Calculated properties

crystal  symmetry  theory  result
orthorhombic HfNiTe  No. 63  r2SCAN+rVV10  number of 5p electrons per tellurium atom in filled states 4.3; mean energy of the filled tellurium 5p states measured from the Fermi level -3.43 eV
tetragonal FeLaRhSi2  No. 119  r2SCAN  number of 5d electrons per lanthanum atom in filled states 2.3; mean energy of the filled lanthanum 5d states measured from the Fermi level -2.85 eV; number of 4f electrons per lanthanum atom in filled states 0.2; mean energy of the filled lanthanum 4f states measured from the Fermi level -2.18 eV; number of 3d electrons per iron atom in filled states 6.9; mean energy of the filled iron 3d states measured from the Fermi level -2.10 eV
ScCrO2Br2  Pmm2  r2SCAN+U+rVV10  number of 4p electrons per bromine atom in filled states 5.3; occupied Br 4p band centre relative to the VBM -2.12 eV
V2Pd3Pt4  C2/m  r2SCAN  number of 3d electrons per vanadium atom in filled states 3.7; mean energy of the filled vanadium 3d states measured from the Fermi level -2.05 eV; number of 4d electrons per palladium atom in filled states 9.2; mean energy of the filled palladium 4d states measured from the Fermi level -3.19 eV; number of 5d electrons per platinum atom in filled states 8.9; mean energy of the filled platinum 5d states measured from the Fermi level -3.60 eV
monoclinic Ni7Pt5  No. 12  r2SCAN  number of 3d electrons per nickel atom in filled states 8.7; mean energy of the filled nickel 3d states measured from the Fermi level -2.17 eV; number of 5d electrons per platinum atom in filled states 9.0; mean energy of the filled platinum 5d states measured from the Fermi level -3.78 eV
La4CuN  Pmmn  r2SCAN  number of 5d electrons per lanthanum atom in filled states 2.0; mean energy of the filled lanthanum 5d states measured from the Fermi level -1.35 eV; number of 4f electrons per lanthanum atom in filled states 0.1; mean energy of the filled lanthanum 4f states measured from the Fermi level -1.81 eV; number of 3d electrons per copper atom in filled states 9.7; mean energy of the filled copper 3d states measured from the Fermi level -3.08 eV
monoclinic Na2O6PtSe2  No. 12  r2SCAN  number of 5d electrons per platinum atom in filled states 8.3; occupied Pt 5d band centre relative to the VBM -1.48 eV; number of 4p electrons per selenium atom in filled states 2.1; occupied Se 4p band centre relative to the VBM -5.86 eV; number of 2p electrons per oxygen atom in filled states 4.8; occupied O 2p band centre relative to the VBM -3.95 eV
tetragonal NiSc2Zn  No. 123  r2SCAN  number of 3d electrons per scandium atom in filled states 2.1; mean energy of the filled scandium 3d states measured from the Fermi level -1.78 eV; number of 3d electrons per nickel atom in filled states 8.9; mean energy of the filled nickel 3d states measured from the Fermi level -1.91 eV; number of 3d electrons per zinc atom in filled states 9.9; mean energy of the filled zinc 3d states measured from the Fermi level -7.37 eV
rhombohedral Ag3Al6Ga2  No. 166  r2SCAN  number of 4d electrons per silver atom in filled states 9.8; mean energy of the filled silver 4d states measured from the Fermi level -5.79 eV; number of 4s electrons per gallium atom in filled states 1.1; mean energy of the filled gallium 4s states measured from the Fermi level -5.65 eV; number of 4p electrons per gallium atom in filled states 2.0; mean energy of the filled gallium 4p states measured from the Fermi level -4.54 eV
hexagonal LaSr3  No. 187  r2SCAN  number of 5d electrons per lanthanum atom in filled states 2.5; mean energy of the filled lanthanum 5d states measured from the Fermi level -0.72 eV; number of 4f electrons per lanthanum atom in filled states 0.1; mean energy of the filled lanthanum 4f states measured from the Fermi level -0.61 eV
orthorhombic AgAl  No. 59  r2SCAN  number of 4d electrons per silver atom in filled states 9.8; mean energy of the filled silver 4d states measured from the Fermi level -5.83 eV; number of 3p electrons per aluminum atom in filled states 2.4; mean energy of the filled aluminum 3p states measured from the Fermi level -4.21 eV
La2MgAu3Ge4  P-4m2  r2SCAN  number of 4s electrons per germanium atom in filled states 1.5; mean energy of the filled germanium 4s states measured from the Fermi level -8.74 eV; number of 4p electrons per germanium atom in filled states 3.1; mean energy of the filled germanium 4p states measured from the Fermi level -3.29 eV
triclinic I4KSe2  No. 1  r2SCAN+rVV10  number of 3p electrons per potassium atom in filled states 6.0; occupied K 3p band centre relative to the VBM -13.26 eV; number of 4p electrons per selenium atom in filled states 4.1; number of 5p electrons per iodine atom in filled states 5.2; occupied I 5p band centre relative to the VBM -1.75 eV
monoclinic BIN2Sr2  No. 11  r2SCAN  number of 2p electrons per boron atom in filled states 1.5; occupied B 2p band centre relative to the VBM -2.49 eV; number of 2p electrons per nitrogen atom in filled states 4.5; occupied N 2p band centre relative to the VBM -1.72 eV; number of 5p electrons per iodine atom in filled states 5.7; occupied I 5p band centre relative to the VBM -2.62 eV
hexagonal Au2NiSc3Zn3  No. 189  r2SCAN  number of 3d electrons per scandium atom in filled states 2.0; mean energy of the filled scandium 3d states measured from the Fermi level -2.13 eV; number of 3d electrons per nickel atom in filled states 9.0; mean energy of the filled nickel 3d states measured from the Fermi level -1.87 eV; number of 5d electrons per gold atom in filled states 9.6; mean energy of the filled gold 5d states measured from the Fermi level -5.46 eV
tetragonal NiRh4Sc5  No. 123  r2SCAN  number of 3d electrons per scandium atom in filled states 1.8; mean energy of the filled scandium 3d states measured from the Fermi level -2.63 eV; number of 3d electrons per nickel atom in filled states 8.9; mean energy of the filled nickel 3d states measured from the Fermi level -2.17 eV; number of 4d electrons per rhodium atom in filled states 8.4; mean energy of the filled rhodium 4d states measured from the Fermi level -2.95 eV
hexagonal Ag3MgZn3  No. 176  r2SCAN  number of 4d electrons per silver atom in filled states 9.9; mean energy of the filled silver 4d states measured from the Fermi level -5.43 eV; number of 3d electrons per zinc atom in filled states 10; mean energy of the filled zinc 3d states measured from the Fermi level -7.81 eV
Ca4As2S  I-42d  r2SCAN  number of 4s electrons per arsenic atom in filled states 1.8; occupied As 4s band centre relative to the VBM -9.49 eV; number of 4p electrons per arsenic atom in filled states 5.0; occupied As 4p band centre relative to the VBM -1.33 eV; number of 3p electrons per sulfur atom in filled states 5.4; occupied S 3p band centre relative to the VBM -3.16 eV
monoclinic K2C6O4Br2·2H2O  No. 14  r2SCAN+rVV10  number of 3p electrons per potassium atom in filled states 6.0; occupied K 3p band centre relative to the VBM -12.44 eV; number of 1s electrons per hydrogen atom in filled states 0.4; occupied H 1s band centre relative to the VBM -7.71 eV; number of 2p electrons per carbon atom in filled states 2.2; occupied C 2p band centre relative to the VBM -5.73 eV
tetragonal FeGeIr4Zn2  No. 123  r2SCAN  number of 4s electrons per germanium atom in filled states 1.4; mean energy of the filled germanium 4s states measured from the Fermi level -10.57 eV; number of 4p electrons per germanium atom in filled states 3.0; mean energy of the filled germanium 4p states measured from the Fermi level -5.61 eV
monoclinic C14H14Cu2I2N4  No. 15  r2SCAN+rVV10  number of 3d electrons per copper atom in filled states 9.7; occupied Cu 3d band centre relative to the VBM -1.29 eV; number of 2p electrons per carbon atom in filled states 2.6; occupied C 2p band centre relative to the VBM -6.21 eV; number of 2p electrons per nitrogen atom in filled states 3.3; occupied N 2p band centre relative to the VBM -5.84 eV
tetragonal Fe5V2  No. 139  r2SCAN  number of 3d electrons per vanadium atom in filled states 4.0; mean energy of the filled vanadium 3d states measured from the Fermi level -1.81 eV; number of 3d electrons per iron atom in filled states 6.8; mean energy of the filled iron 3d states measured from the Fermi level -2.41 eV
cubic CuGaNiZr  No. 216  r2SCAN  number of 4d electrons per zirconium atom in filled states 3.3; mean energy of the filled zirconium 4d states measured from the Fermi level -2.64 eV; number of 3d electrons per nickel atom in filled states 8.8; mean energy of the filled nickel 3d states measured from the Fermi level -1.90 eV; number of 3d electrons per copper atom in filled states 9.7; mean energy of the filled copper 3d states measured from the Fermi level -3.53 eV
cubic FeMnTi2  No. 225  r2SCAN  number of 3d electrons per titanium atom in filled states 3.0; mean energy of the filled titanium 3d states measured from the Fermi level -1.79 eV; number of 3d electrons per manganese atom in filled states 5.8; mean energy of the filled manganese 3d states measured from the Fermi level -2.22 eV; number of 3d electrons per iron atom in filled states 6.8; mean energy of the filled iron 3d states measured from the Fermi level -2.24 eV